Simulation summary

orthorhombic NiGe by GGA-PBEsol -> cell volume (8 atoms) 104.9 Å³
BeCdHg2Zn4Se4Te4 in Fmm2 by GGA-PBEsol -> cell volume 1693 Å³, number of formula units Z 4
SnCo2Ho2C in Immm, orthorhombic by r²SCAN -> cell volume 213.1 Å³, number of formula units Z 2
ZrAl2BaO6 in R32, rhombohedral by GGA-PBEsol -> cell volume (hexagonal axes) 325.0 Å³, number of atoms in the cell 30